DFT results

- orthorhombic ScZrCu6 in Pmm2, no. 25: r²SCAN states at the Fermi level 0.47 per eV per atom
- orthorhombic CaCu6Ga6 in Immm, no. 71, (010) facet: RPBE (remark: relaxed again to a volume 8% larger than its try's) adsorption energy of N by RPBE 0.37 eV
- Rh2AgSn2, (100) film, about 11 Å thick (on the ordered crystal's own axes): LDA density of states within about 0.2 eV of the Fermi level 0.564 states/eV per atom
- orthorhombic Ge3SiO8 in Pmmm, no. 47: r²SCAN lowest optical phonon at the zone centre (negative if imaginary) 148.6 cm⁻¹, mean lattice thermal conductivity at 300 K 37.63 W/(m K), mean lattice thermal conductivity at 300 K with a single isotope of each element 39.41 W/(m K)
- Ti–Ge–Hf–O glass (23 at.% Ti, 7 at.% Ge, 3.3 at.% Hf and 66.7 at.% O): r²SCAN with HSE06's shift (remark: a learned potential made the glass) theoretical Tauc gap 4.192 eV, refractive index at 633 nm 2.211
- Hf4CO in I41md: MS-B86bl density of states within about 0.4 eV of the Fermi level 0.410 states/eV per atom
- orthorhombic BaSb2Xe5F22 in Fmmm, no. 69, electron carriers: r²SCAN with spin–orbit coupling highest power factor over relaxation time (300 K) 4.0 ×10¹⁰ W/(m K² s), highest power factor over relaxation time (600 K) 6.2 ×10¹⁰ W/(m K² s), highest power factor over relaxation time (900 K) 6.2 ×10¹⁰ W/(m K² s)
- orthorhombic GaAl4P5 in Imm2, no. 44, phosphorus-on-aluminum antisite, 4d site at (0, 0.4, 0): r²SCAN with HSE06 band edges emission width at 300 K (hole capture at charge +1) 0.29 eV